First-principles data

| compound | space group | functional | volume [Å³ per atom] |
|---|---|---|---|
| Ir₄Hf₃Mg | R3̄m | r²SCAN | 16.9 |